Task: estimate the r2SCAN result for GdB$_{6}$ [Pm$\bar{3}$m, #221] (remark: other calculations of this phase find no net moment).
Answer: magnetic moment per formula unit 6.91 μB

Task: estimate the r2SCAN+U result for K$_{2}$CaCoF$_{6}$ [P2/m, #10].
Answer: total spin moment 0.00 μB/formula unit